{"formula": "InGaZnO4 glass", "case": "tantalum dopant on an indium site", "xc": "HSE06", "remark": "this method failed its lab check; a learned potential made the glass; often metastable; the carrier often lies away from the defect", "standard deviation over sites of the transition level above valence band (+2/0) [eV]": 0.20}